Calculated properties

Crystal, Symmetry, Case, Functional, Remark, Result
YBi6Sb4As3, R3, -, r2SCAN+rVV10, -, shear modulus 25 GPa; Young modulus 63 GPa
TaMo2B4, Immm, -, r²SCAN, -, zz component of the Ta electric-field-gradient tensor in its principal axis system 6.24 ×10²¹ V/m²; EFG asymmetry parameter η at the Ta site 0.02; magnitude of C_Q(Ta) 478 MHz; highest Ta NQR frequency 103 MHz; zz component of the Mo electric-field-gradient tensor in its principal axis system 3.25 ×10²¹ V/m²; EFG asymmetry parameter η at the Mo site 0.24
Ti2ZnAl, I4/mmm, -, LDA, -, N(E) within ~0.2 eV of E_F 0.896 states/eV per atom; mean Fermi velocity ⟨v_F⟩ 3.413 10⁵ m/s
orthorhombic InBr₂, Pnna, -, HSE06+D3, -, calculated electronic band gap 3.2 eV
tetragonal Al₄FeY₂Ge₂, I4/mmm, -, r²SCAN, -, T_MFA 439 K; Weiss constant θ -229 K; energy span of the magnon dispersion 327 meV
tetragonal CdSb₂, I4₁22, -, PET-OMAD-S (machine-learned potential), -, B_0 34 GPa
trigonal Mo₄Nb₃Ti₂ (011̄3) surface, P3̄m1, -, r²SCAN, -, surface energy σ 2.7 J/m^2
monoclinic C₁₆H₁₆I₂O₁₄Zn₂, C2, -, r2SCAN+rVV10, -, shear modulus 10.1 GPa; Young modulus 25.9 GPa; Poisson's ratio σ 0.28; theoretical density 2.37 g/cm3; K 17.5 GPa; universal anisotropy index A^U 2.2
hexagonal Ru₆ZrP₄, P6̄m2, -, r²SCAN, -, B_0 263 GPa
In5AlP4Sb2, P3m1, -1.5% uniaxial strain along [1-100], r²SCAN, -, a-axis length 4.231 angstrom; unit cell dimension c 21.14 angstrom; theoretical density 4.858 g/cm3; average nearest-neighbor distance 2.566 angstrom; shortest Al–X distance (X in the first shell) 2.363 angstrom; maximum first-shell bond length around aluminum 2.547 angstrom
YbMn2O5, Pbam, -, HSE, -, calculated electronic band gap 2.8 eV
tetragonal Pd₂UGe₂ (101) surface, I4/mmm, a half layer of U termination above Pd, r²SCAN, -, isotropic surface stress f (tensile positive) 0.6 N/m
tetragonal Zn₂OSe, I4̄2d, -, r²SCAN, signs depend on the cell's orientation, purely electronic Pockels coefficient r41 -0.57 pm/V; purely electronic Pockels coefficient r63 -0.59 pm/V
P63/mmc Re(10-11) on I23 Bi12GeO20(110), -, -, r2SCAN+rVV10 with HSE06 band edges, this method failed a lab check: a barrier's change between two metals on one substrate, Schottky barrier height for holes 2.23 eV
CaZnSSe, Pmm2, -, PET-OMat-S (machine-learned potential), -, lowest zone-center optical phonon frequency (negative if imaginary) 62.17 cm-1
C16H14N8S2, P21/c, -, HSE, -, calculated electronic band gap 4.5 eV
tetragonal Ga₅CuSe₈, P4̄2m, -, r²SCAN, -, B_0 46 GPa
monoclinic MoKO₃F, P2₁/m, -, HSE, -, calculated smallest direct gap 4.78 eV; calculated band gap including spin-orbit coupling 4.74 eV
monoclinic MgCeNa₂S₄, P2/m, -, HSE, -, calculated smallest direct gap 2.32 eV; calculated band gap including spin-orbit coupling 2.19 eV; calculated minimum direct band gap with spin-orbit coupling 2.19 eV
sulvanite Cu3NbS4, P-43m, "neutral Cu vacancy, Cu-rich", r²SCAN, -, formation energy 1.1 eV
amorphous In67Sn18Zn9Al6 oxide, -, -, r2SCAN+rVV10, a learned potential made the glass, mass per unit volume 6.66 g/cm3
tetragonal V₅₄O, P4/mmm, spin-paired calculation, r²SCAN, -, theoretical density 6.37 g/cm3; cohesion energy 4.73 eV atom⁻¹; DOS(E_F) 1.508 per eV per atom
BaMoSbO6, P312, -, r2SCAN+U and HSE06, signs depend on the cell's orientation, piezoelectric constant e14 0.06 C/m2; piezoelectric constant e22 -0.04 C/m2
Ag3In2Ga5, C2/c, -, r²SCAN, -, plasma frequency 5.42 eV; square root of the mean-square Fermi velocity 8.33 ×10⁵ m/s; ρλ 14.8 ×10⁻¹⁶ Ω m²; lowest free-carrier plasma energy 4.15 eV; max. plasma freq. 6.24 eV; resistivity–mean free path product along the best axis 11.8 ×10⁻¹⁶ Ω m²
Sr6Co3ScO12, P1, -, r2SCAN+U, -, Co–O nearest-neighbor distance 1.92 angstrom; Sc–O nearest-neighbor distance 2.11 angstrom; Sr–O nearest-neighbor distance 2.48 angstrom
WTe₂ (001) grown on P (010), -, -, r2SCAN+rVV10, this method failed a lab check: work of separation, interfacial work of separation 0.33 J/m^2
orthorhombic C₁₉H₂₀O, Cmc2₁, substitutional F impurity at the O site (F(O)), HSE, -, (+1/0) CTL above the VBM 0.94 eV; (+1/0) CTL below the CBM 3.44 eV
CaRhP, P-6m2, -, LDA, -, lowest zone-center optical phonon frequency (negative if imaginary) 156.2 cm-1
monoclinic La₂CaBa₃N₄, Pm, at a pressure of 4.5 GPa, r²SCAN, -, N(E) within ~0.2 eV of E_F 0.296 states/eV per atom
monoclinic RhBi₂S₄Cl, C2/m, -, r2SCAN+rVV10, -, density of states effective mass of holes 0.89 mₑ; valence band effective density of states N_v at 300 K 2.1e+19 cm⁻³; energy spacing of the two uppermost valence bands 0.65 eV
rhombohedral ZrCaN₂, R3̄m, -, phonons at Γ and the response to a field (r2SCAN), -, static dielectric constant ε_s (AMSET input) 77.7; polar phonon effective energy ħω_eff 72 meV
LaMn3Ga4O12, Im-3, -, r2SCAN+U, -, band-gap shift per unit pressure 20.8 meV/GPa; calculated band gap volume deformation potential -4.41 eV; calculated derivative of the smallest direct gap with respect to ln V -4.37 eV; log-log slope of magnetic moment versus volume 0.28; K 212 GPa